Simulation summary

monoclinic VMoO₅F (P2₁); r²SCAN; magnetization M: 0.00 μB/atom
triclinic Ca₃LaCr₂Ti₂O₁₂ (P1); r2SCAN+U; magnetization M: 0.00 μB/atom
tetragonal Ba₂AgO₄ (I4/mmm); r²SCAN; magnetization M: 0.00 μB/atom
FeTe2 (Pa-3); r²SCAN; magnetization M: 0.00 μB/atom
trigonal SrCeInBr₆ (P-31c); r2SCAN+U; magnetization M: 0.11 μB/atom
monoclinic AgCu₃F₇ (C2/m); r2SCAN+U; magnetization M: 0.00 μB/atom
Nb3WS6 (P6322); r²SCAN; magnetization M: 0.00 μB/atom
cubic Li₂S; r²SCAN; magnetization M: 0.00 μB/atom
orthorhombic Rb₂CuClF₃ (Aea2); r²SCAN; magnetization M: 0.14 μB/atom
tetragonal Mn₁₂P₅ (I4/m); r²SCAN; magnetization M: 0.27 μB/atom
monoclinic NdGaC (C2/m); r²SCAN (remark: 4f moments left out); magnetization M: 0.00 μB/atom
hexagonal ScPo (P6₃/mmc); r²SCAN; magnetization M: 0.00 μB/atom
NiSbTe (P213); r²SCAN; magnetization M: 0.00 μB/atom
trigonal ordered K₀.₅Na₀.₅ZnP (P-3m1); r2SCAN+rVV10; magnetization M: 0.00 μB/atom
KAg2NpCl8 (P-1); r2SCAN+rVV10; magnetization M: 0.17 μB/atom
trigonal Cs₃RbAg₂F₉ (P-3m1); r²SCAN; magnetization M: 0.00 μB/atom
orthorhombic Ti₃Ag₂Al₄ (Cmmm); r²SCAN (remark: the magnetic order is undecided); magnetization M: 0.11 μB/atom
orthorhombic Ta₅VPdAu (Pmm2), 1/1 SL; LDA; magnetization M: 0.00 μB/atom
trigonal SrCrAsO₆ (P312); r2SCAN+U; magnetization M: 0.11 μB/atom
hexagonal CoPd₅ (P-62m), spiral magnetic structure, 120° turn angle; BLYP; magnetization M: 0.00 μB/atom
Mg14ZrBi (Amm2); r²SCAN; magnetization M: 0.00 μB/atom
cubic HfFeHg₄ (F-43m); HISS; magnetization M: 0.32 μB/atom
tetragonal LaGdCu₂O₂Se₂ (P4mm); r²SCAN; magnetization M: 0.00 μB/atom
hexagonal NiTeO₃ (P6₃); r2SCANh; magnetization M: 0.00 μB/atom